crystal	symmetry	system	theory	remark	result
CuH4WNTe4	No. 82	-	SCAN+rVV10	-	volume 20.5 Å³ per atom
Ta2MoCo	No. 225	-	r2SCAN	-	sizes of spin moments (with spin-orbit coupling, Co) 1.41 μB; net spin moment (with spin-orbit coupling) 1.05 μB per formula unit
HfSiO4	I41/amd	Ti on Hf's site next to a vacancy of Si	r2SCAN	Ti_Hf–v_Si(-4) may not be converged; Ti_Hf–v_Si can rearrange into a lower defect	transition level above valence band (-3/-4) 2.14 eV
Mg2MnAl3S8	No. 166	-	r2SCAN	-	elastic constant (C11) 144 GPa; elastic constant (C12) 60.1 GPa; elastic constant (C13) 48.8 GPa; elastic constant (C33) 156 GPa; elastic constant (C44) 19.0 GPa; elastic constant (C14) 21.7 GPa
Au4CuInSn6	No. 146	V_Sn^{0} (site 1 of 2), 24-atom cell	r2SCAN+SOC	-	density of states within about 0.4 eV of the Fermi level 0.376 states/eV per atom
ScPd8Bi2	No. 12	-	r2SCAN	-	interband ε2 (0.5 eV) 78; interband ε2 (0.75 eV) 56; interband ε2 (1 eV) 38; interband ε2 (1.25 eV) 31; interband ε2 (1.5 eV) 29; interband ε2 (2 eV) 23
FePt5	No. 65	-	r2SCAN	-	states at Fermi level with spin-orbit coupling 0.80 per eV per atom; cohesive energy with spin-orbit coupling 5.26 eV/atom
In2GeSe	No. 122	Se_In, in the growth that favours it most	r2SCAN+rVV10 with HSE06 band edges	-	formation energy with Fermi level in mid gap 2.46 eV